[r2SCAN+rVV10] Ca3CdO4 (Cmmm, #65): unit cell volume (16 atoms) = 214.4 Å³
[r2SCAN+rVV10] HfRu2Te6 (Pnnm, #58): unit cell volume (18 atoms) = 452.2 Å³